Calculations on V3Ga (space group P63/mmc, No. 194) with SevenNet-0 (machine-learned potential) yield a unit cell volume of 113.3 Å³ and a number of formula units Z of 2.
Calculations on V13Fe3 (space group Amm2) with r2SCAN yield a unit cell volume of 406.1 Å³ and a number of formula units Z of 2.
With r²SCAN+rVV10, we obtain for Pb15FeS48 (space group Cm) a cell volume V of 3292 Å³ and a number of atoms in the cell of 128.
Calculations on Na2Al2SiSn (space group P4mm, No. 99) with PET-OMat-S (machine-learned potential) yield a volume of the conventional unit cell (6 atoms) of 140.5 Å³ and a volume per atom of 23.42 Å³.
Calculations on Y3Co2Zn (space group P4/mmm, No. 123) with PBEsol yield a unit cell volume of 115.2 Å³, a number of formula units Z of 1 and a volume per atom of 19.20 Å³.
With HSE06, we obtain for Cu2SiSe3 (space group Imm2, No. 44) a unit-cell volume of 252.5 Å³, a number of formula units Z of 2 and a volume per atom of 21.04 Å³.
With PBEsol, we obtain for NbMo2C2N (space group Amm2) a cell volume (Z = 2) of 124.2 Å³.
With PBEsol, we obtain for Be4TeSe3 (space group P-43m) a cell volume of 145.4 Å³ and a number of formula units Z of 1.
Calculations on RhTaO4 (space group I41md, No. 109) with r²SCAN+rVV10 yield a cell volume V (Z = 4) of 267.3 Å³.
Calculations on YSc3In4 (space group I4/mmm, No. 139) with PBEsol yield a unit cell volume of 361.2 Å³, a number of atoms in the cell of 16 and a volume per atom of 22.57 Å³.
With r2SCAN, we obtain for YAu3O6 (space group C2/m, No. 12) a cell volume V of 269.2 Å³ and a number of formula units Z of 2.
Calculations on AgCa2YS4 (space group P2/m, No. 10) with r2SCAN yield a unit-cell volume (Z = 1) of 178.1 Å³.
With MACE-MPA-0 (machine-learned potential), we obtain for Cd5STe4 (space group Imm2, No. 44) a cell volume V of 686.1 Å³ and a number of formula units Z of 2.
Calculations on wurtzite InN (space group P63mc) with PBE yield a cell volume of 63.87 Å³, a number of atoms in the cell of 4 and a volume per atom of 15.97 Å³.
Calculations on Ba2LaSbO6 (space group R-3, No. 148) with rSCAN yield a volume of the unit cell (hexagonal axes, 30 atoms) of 481.7 Å³.
Calculations on CaRhIn (space group Pnma, No. 62) with r2SCAN yield a volume of the conventional unit cell of 261.5 Å³, a number of formula units Z of 4 and a volume per atom of 21.80 Å³.
With r2SCAN, we obtain for Eu(SO4)Cl (space group P21/c, No. 14) a conventional cell volume (28 atoms) of 422.2 Å³.
With PBEsol+D3(BJ), we obtain for Au5In2Sn2 (space group P-3m1, No. 164) a cell volume V (9 atoms) of 182.8 Å³.
Calculations on CuAl6Ge2 (space group P-62m, No. 189) with PBEsol yield a unit cell volume (Z = 1) of 147.1 Å³.
With MACE-MPA-0 (machine-learned potential), we obtain for alpha-quartz SiO2 (space group P3121, No. 152) a unit cell volume of 120.4 Å³, a number of atoms in the cell of 9 and a volume per atom of 13.37 Å³.
Calculations on Ca2ScAl2Se6 (space group C2, No. 5) with PET-MAD-S 1.6 (machine-learned potential) yield a unit cell volume (Z = 2) of 521.8 Å³.
With r²SCAN+rVV10, we obtain for RaSnF4 (space group P4/nmm, No. 129) a conventional cell volume (Z = 2) of 210.1 Å³.
With r²SCAN+rVV10, we obtain for thortveitite-type In2Ge2O7 (space group C2/m, No. 12) a conventional cell volume (Z = 2) of 282.9 Å³ and a volume per atom of 12.86 Å³.
With r2SCAN, we obtain for C15 Laves phase BaRh2 a unit cell volume of 485.3 Å³ and a number of formula units Z of 8.